We ran r²SCAN+D4 on F₂N₂Y₃ in Cmcm and found that its cell volume (Z = 4) is 423.1 Å³ and its volume per atom is 15.11 Å³.
When TaTiN2 in Cmc21 is calculated with BEEF-vdW, the cell volume is 166.9 Å³ and the number of atoms in the cell is 16.
When S₈SrTa₄ in P1̄ is calculated with r²SCAN+rVV10, the cell volume is 522.1 Å³, the number of atoms in the cell is 26 and the volume per atom is 20.08 Å³.
When GaHf₂Rh in P4/mmm is calculated with DFT (PBEsol), the cell volume is 69.38 Å³ and the number of formula units Z is 1.
When In2Al2GaP4As in Imm2 is calculated with DFT-LDA, the cell volume (20 atoms) is 444.0 Å³ and the volume per atom is 22.20 Å³.
We ran DFT (r2SCAN) on Pd₂ThY in Amm2 and found that its cell volume is 187.4 Å³ and its number of atoms in the cell is 8.
When CdPt₁₀SbSi₂ in I4/mmm is calculated with PET-OMat-S (machine-learned potential), the cell volume (Z = 2) is 456.3 Å³.
We ran DFT (r2SCAN) on Mo₂Pt₅Rh₂ in C2/m and found that its cell volume is 267.3 Å³, its number of formula units Z is 2 and its volume per atom is 14.85 Å³.
When C₃₄H₄₂N₆NiS₄ in P1̄ is calculated with rVV10 (remark: doubtful: the cell isn't fully relaxed), the cell volume (Z = 1) is 868.0 Å³.
When Lu4RuCo6Ge6 in Im-3m is calculated with DFT (PBE), the cell volume is 519.9 Å³, the number of formula units Z is 2 and the volume per atom is 15.29 Å³.
We ran DFT (r2SCAN) on MoPdZr₆ in I4/mmm and found that its cell volume is 332.3 Å³ and its number of formula units Z is 2.
When AgAlS₂Se₂Zn₂ in Fmm2 is calculated with optB86b-vdW, the cell volume (Z = 4) is 707.0 Å³.
When H₆NiSr in R3̄m is calculated with r²SCAN+rVV10, the cell volume (hexagonal axes) is 220.5 Å³ and the number of formula units Z is 3.
We ran r²SCAN+rVV10 on CaNb2O6 in Aea2 and found that its cell volume (36 atoms) is 443.9 Å³.
We ran r²SCAN+rVV10 on CsO₃V in Pm3̄m and found that its cell volume (Z = 1) is 61.75 Å³.
We ran DFT (PBEsol) on Ca₂Ga₃LaPdPt₂ in Amm2 and found that its cell volume (Z = 2) is 358.7 Å³.
When A15 Nb3Al in Pm-3n is calculated with WC, the cell volume is 137.5 Å³ and the number of formula units Z is 2.
We ran PET-MAD-S 1.6 (machine-learned potential) on Au₅MgSr in I4̄m2 and found that its cell volume is 284.4 Å³ and its number of atoms in the cell is 14.
When HgSe₂TeZn₂ in P3m1 is calculated with DFT (PBEsol), the cell volume is 157.9 Å³ and the number of formula units Z is 1.
We ran PET-OMAD-S+D3(BJ) (machine-learned potential) on wurtzite MgTe and found that its cell volume is 128.2 Å³ and its number of formula units Z is 2.
We ran DFT (r2SCAN) on vacancy-ordered double perovskite I₆PtRb₂ and found that its cell volume (Z = 4) is 1472 Å³.
When FeVSi2 in P21 is calculated with PET-OMat-S (machine-learned potential), the cell volume is 97.75 Å³ and the number of formula units Z is 2.
We ran DFT (r2SCAN) on Hf₉N₂₂Zr₁₂ in R3̄m and found that its cell volume (hexagonal axes) is 1578 Å³ and its number of atoms in the cell is 129.
We ran DFT (PBEsol) on CaLaSi₂ in Cmcm and found that its cell volume (Z = 4) is 383.6 Å³.
We ran SevenNet-l3i5 (machine-learned potential) on MgO₂Zn in P3m1 and found that its cell volume is 197.2 Å³ and its number of formula units Z is 4.
We ran r²SCAN+rVV10 on CuTe₃ThTl in Cmcm and found that its cell volume (Z = 4) is 762.5 Å³.
We ran r²SCAN+rVV10 on Cl₂HHo in P6₃/mmc and found that its cell volume (8 atoms) is 152.4 Å³.
We ran hybrid DFT (HSE06) on Ba₄O₁₀Sn₃ in I4/mmm and found that its cell volume (Z = 2) is 508.3 Å³.
When rutile-type O₂Os is calculated with rev-vdW-DF2, the cell volume is 64.44 Å³ and the number of formula units Z is 2.
We ran DFT-LDA on ordered Ga₀.₂₅Al₀.₇₅As₀.₇₅Sb₀.₂₅ in P3m1 and found that its cell volume is 190.2 Å³, its number of atoms in the cell is 8 and its volume per atom is 23.78 Å³.
When CaIrO₃ in Cmcm is calculated with MS2, the cell volume (20 atoms) is 225.6 Å³.
When Pt₆SnTa in P4/mmm is calculated with OFR2, the cell volume is 127.0 Å³ and the number of atoms in the cell is 8.